Computed values

compound	symmetry	functional	result
Y₄Zr	I4/m	DFT (r2SCAN)	energy above hull (E_hull) 136 meV/atom; energy of cohesion 4.30 eV atom⁻¹; DOS(EF) 1.03 per eV per atom; bare electronic specific heat coefficient γ 12.15 mJ/(mol K²); calculated density 4.83 g/cc
B2 NiAl	Pm-3m	PBEsol+DMFT	Sommerfeld coefficient γ 1.996 mJ/(mol K²)
Cs₂HfS₃	Cmcm	r²SCAN, harmonic	high-to-low edge ratio of the lowest-lying vibrational band gap at the r2SCAN level (1 if no gap opens) 1.13; zero-point energy (ZPE) calculated with r2SCAN 27.2 meV/atom; phonon entropy at 298 K calculated with r2SCAN 255.0 J/(mol K)
PuTe₂Se	Cmcm	r²SCAN+rVV10	energy above hull (E_hull) 0.0 meV/atom; energy of cohesion 4.00 eV atom⁻¹; DOS(EF) 0.28 per eV per atom; bare electronic specific heat coefficient γ 2.64 mJ/(mol K²); calculated density 8.48 g/cc; heat of formation with spin-orbit effects included -1.115 eV atom⁻¹
Ca2Rh2Ag	C2/m	PBEsol+DMFT	Sommerfeld coefficient γ 15.365 mJ/(mol K²)
TiPd₆Au	P4/mmm	DFT (r2SCAN)	energy above hull (E_hull) 5 meV/atom; energy of cohesion 4.48 eV atom⁻¹; DOS(EF) 0.66 per eV per atom; bare electronic specific heat coefficient γ 12.48 mJ/(mol K²); calculated density 12.09 g/cc; heat of formation with spin-orbit effects included -0.394 eV atom⁻¹
BaPtGe₂Si	I4mm	DFT (r2SCAN)	energy above hull (E_hull) 54 meV/atom; energy of cohesion 4.68 eV atom⁻¹; DOS(EF) 0.33 per eV per atom; bare electronic specific heat coefficient γ 3.85 mJ/(mol K²); calculated density 8.02 g/cc; heat of formation with spin-orbit effects included -0.646 eV atom⁻¹
CoIrAsO₆	P-31c	r²SCAN+U	phonon entropy Sph(50 K) 8.1 J/(mol K); phonon entropy Sph(100 K) 34.2 J/(mol K); phonon entropy Sph(200 K) 96.3 J/(mol K); phonon entropy Sph(298 K) 153.9 J/(mol K); phonon entropy Sph(600 K) 285.3 J/(mol K); phonon entropy Sph(1000 K) 393.3 J/(mol K)